formula  symmetry  functional  remark  maximum zone-center phonon frequency (no LO-TO splitting) [1/cm]
Rb2Ca2Si3O9  Pc  DFT-r2SCAN  without LO-TO splitting  1069
ScIn5B2N8  P3m1  PET-OMat-S (machine-learned potential)  without LO-TO splitting  1218